[r2SCAN+rVV10] ZrNpSr2S6 (space group P2_1/c): spacing between the uppermost valence band and the next one of like spin = 0.00 eV
[r²SCAN] IrLa2O6 (space group P2_1/c): spacing between the uppermost valence band and the next one of like spin = 0.06 eV